DFT results

C₁₈H₁₈N₄NiO₆ (#2) was studied in r2SCAN+rVV10, where its Pugh's ratio B/G equals 2.67, its longitudinal speed of sound equals 4.51 km/s, its transverse elastic wave velocity v_t equals 2.25 km/s, its average speed of sound equals 2.53 km/s, its T_D equals 359 K and its minimum phonon thermal conductivity equals 1.1 W/(m K).
FeCa₂TeO₆ (#2) was studied in r2SCAN+U, where its Pugh's ratio B/G equals 2.66, its longitudinal speed of sound equals 6.46 km/s, its transverse elastic wave velocity v_t equals 3.23 km/s, its average speed of sound equals 3.63 km/s, its T_D equals 470 K and its minimum phonon thermal conductivity equals 1.4 W/(m K).
CoMn₇ (#229) was studied in r2SCAN meta-GGA (remark: metallic, and in good metals electrons carry most of the heat), where its Pugh's ratio B/G equals 1.54, its longitudinal speed of sound equals 5.02 km/s, its transverse elastic wave velocity v_t equals 2.97 km/s, its average speed of sound equals 3.29 km/s, its T_D equals 407 K and its minimum phonon thermal conductivity equals 1.1 W/(m K).
GaPdCoSc (#216) was studied in r2SCAN meta-GGA (remark: metallic, and in good metals electrons carry most of the heat), where its Pugh's ratio B/G equals 2.20, its longitudinal speed of sound equals 5.24 km/s, its transverse elastic wave velocity v_t equals 2.79 km/s, its average speed of sound equals 3.11 km/s, its T_D equals 377 K and its minimum phonon thermal conductivity equals 1.0 W/(m K).
Within r2SCAN+rVV10, IrNi₂Te₆ (#12) (remark: metallic, and in good metals electrons carry most of the heat) is found to have a Pugh's ratio B/G of 1.82, a longitudinal speed of sound of 3.35 km/s, a transverse elastic wave velocity v_t of 1.88 km/s, an average speed of sound of 2.10 km/s, a T_D of 218 K and a minimum phonon thermal conductivity of 0.48 W/(m K).
Pd₅MgSc₄ (#123) was studied in r2SCAN meta-GGA (remark: metallic, and in good metals electrons carry most of the heat), where its Pugh's ratio B/G equals 2.86, its longitudinal speed of sound equals 4.94 km/s, its transverse elastic wave velocity v_t equals 2.41 km/s, its average speed of sound equals 2.71 km/s, its T_D equals 311 K and its minimum phonon thermal conductivity equals 0.81 W/(m K).
antimony telluroiodide (#12) was studied in r2SCAN+rVV10, where its Pugh's ratio B/G equals 2.03, its longitudinal speed of sound equals 2.41 km/s, its transverse elastic wave velocity v_t equals 1.31 km/s, its average speed of sound equals 1.47 km/s, its T_D equals 133 K and its minimum phonon thermal conductivity equals 0.26 W/(m K).
Within r2SCAN+rVV10, tin ditelluride (#122) is found to have a Pugh's ratio B/G of 1.62, a longitudinal speed of sound of 2.41 km/s, a transverse elastic wave velocity v_t of 1.40 km/s, an average speed of sound of 1.55 km/s, a T_D of 138 K and a minimum phonon thermal conductivity of 0.26 W/(m K).
Within r2SCAN meta-GGA, Sc3InS6 (R3) is found to have a Pugh's ratio B/G of 2.48, a longitudinal speed of sound of 6.22 km/s, a transverse elastic wave velocity v_t of 3.19 km/s, an average speed of sound of 3.57 km/s, a T_D of 383 K and a minimum phonon thermal conductivity of 0.91 W/(m K).
ZnPd₅As (#123) was studied in r2SCAN meta-GGA (remark: metallic, and in good metals electrons carry most of the heat), where its Pugh's ratio B/G equals 2.87, its longitudinal speed of sound equals 4.81 km/s, its transverse elastic wave velocity v_t equals 2.35 km/s, its average speed of sound equals 2.64 km/s, its T_D equals 316 K and its minimum phonon thermal conductivity equals 0.86 W/(m K).
Within r2SCAN meta-GGA, PdTa₅ (#65) (remark: metallic, and in good metals electrons carry most of the heat) is found to have a Pugh's ratio B/G of 3.20, a longitudinal speed of sound of 4.28 km/s, a transverse elastic wave velocity v_t of 2.01 km/s, an average speed of sound of 2.26 km/s, a T_D of 260 K and a minimum phonon thermal conductivity of 0.69 W/(m K).
Within r2SCAN meta-GGA, GaPt₈ (#139) (remark: metallic, and in good metals electrons carry most of the heat) is found to have a Pugh's ratio B/G of 3.99, a longitudinal speed of sound of 4.18 km/s, a transverse elastic wave velocity v_t of 1.81 km/s, an average speed of sound of 2.04 km/s, a T_D of 246 K and a minimum phonon thermal conductivity of 0.71 W/(m K).
Within r2SCAN meta-GGA, Sn₅La₂ (#65) (remark: metallic, and in good metals electrons carry most of the heat) is found to have a Pugh's ratio B/G of 1.72, a longitudinal speed of sound of 3.68 km/s, a transverse elastic wave velocity v_t of 2.11 km/s, an average speed of sound of 2.34 km/s, a T_D of 228 K and a minimum phonon thermal conductivity of 0.47 W/(m K).
Within r2SCAN meta-GGA, W₃V₂Nb₃ (#71) (remark: metallic, and in good metals electrons carry most of the heat) is found to have a Pugh's ratio B/G of 2.78, a longitudinal speed of sound of 5.25 km/s, a transverse elastic wave velocity v_t of 2.59 km/s, an average speed of sound of 2.91 km/s, a T_D of 344 K and a minimum phonon thermal conductivity of 0.91 W/(m K).
Within r2SCAN meta-GGA, MoTa₄As₄ (#87) (remark: metallic, and in good metals electrons carry most of the heat) is found to have a Pugh's ratio B/G of 1.71, a longitudinal speed of sound of 4.67 km/s, a transverse elastic wave velocity v_t of 2.68 km/s, an average speed of sound of 2.98 km/s, a T_D of 337 K and a minimum phonon thermal conductivity of 0.81 W/(m K).
Ga₂NbTi₃C₂ (#156) was studied in r2SCAN meta-GGA (remark: metallic, and in good metals electrons carry most of the heat), where its Pugh's ratio B/G equals 1.36, its longitudinal speed of sound equals 7.29 km/s, its transverse elastic wave velocity v_t equals 4.44 km/s, its average speed of sound equals 4.91 km/s, its T_D equals 609 K and its minimum phonon thermal conductivity equals 1.6 W/(m K).
Within r2SCAN meta-GGA, ScMg8Pt6 (R-3) (remark: metallic, and in good metals electrons carry most of the heat) is found to have a Pugh's ratio B/G of 2.36, a longitudinal speed of sound of 4.24 km/s, a transverse elastic wave velocity v_t of 2.21 km/s, an average speed of sound of 2.47 km/s, a T_D of 277 K and a minimum phonon thermal conductivity of 0.69 W/(m K).
Sn₂IrRhBa (#129) was studied in r2SCAN meta-GGA (remark: metallic, and in good metals electrons carry most of the heat), where its Pugh's ratio B/G equals 3.94, its longitudinal speed of sound equals 3.73 km/s, its transverse elastic wave velocity v_t equals 1.62 km/s, its average speed of sound equals 1.83 km/s, its T_D equals 191 K and its minimum phonon thermal conductivity equals 0.48 W/(m K).
BaTi(PO4)2 (P-3m1) was studied in r2SCAN meta-GGA, where its Pugh's ratio B/G equals 2.00, its longitudinal speed of sound equals 6.03 km/s, its transverse elastic wave velocity v_t equals 3.30 km/s, its average speed of sound equals 3.68 km/s, its T_D equals 454 K and its minimum phonon thermal conductivity equals 1.2 W/(m K).
Within r2SCAN+rVV10, C₈H₆BrIN₂O₃ (#2) is found to have a Pugh's ratio B/G of 2.11, a longitudinal speed of sound of 3.12 km/s, a transverse elastic wave velocity v_t of 1.68 km/s, an average speed of sound of 1.88 km/s, a T_D of 243 K and a minimum phonon thermal conductivity of 0.68 W/(m K).
Within r2SCAN meta-GGA, Na2Se2O7 (P-1) is found to have a Pugh's ratio B/G of 1.88, a longitudinal speed of sound of 3.86 km/s, a transverse elastic wave velocity v_t of 2.15 km/s, an average speed of sound of 2.40 km/s, a T_D of 296 K and a minimum phonon thermal conductivity of 0.78 W/(m K).
Within r2SCAN meta-GGA, Ru₂Zr₃Sc₂ (#12) (remark: metallic, and in good metals electrons carry most of the heat) is found to have a Pugh's ratio B/G of 2.98, a longitudinal speed of sound of 4.75 km/s, a transverse elastic wave velocity v_t of 2.29 km/s, an average speed of sound of 2.57 km/s, a T_D of 278 K and a minimum phonon thermal conductivity of 0.69 W/(m K).
Within r2SCAN meta-GGA, SrFeAl11 (C2/m) (remark: metallic, and in good metals electrons carry most of the heat) is found to have a Pugh's ratio B/G of 1.72, a longitudinal speed of sound of 6.46 km/s, a transverse elastic wave velocity v_t of 3.69 km/s, an average speed of sound of 4.10 km/s, a T_D of 474 K and a minimum phonon thermal conductivity of 1.2 W/(m K).
Within r2SCAN meta-GGA, Ag₅Ca₃ (#189) (remark: metallic, and in good metals electrons carry most of the heat) is found to have a Pugh's ratio B/G of 2.50, a longitudinal speed of sound of 3.64 km/s, a transverse elastic wave velocity v_t of 1.86 km/s, an average speed of sound of 2.08 km/s, a T_D of 215 K and a minimum phonon thermal conductivity of 0.49 W/(m K).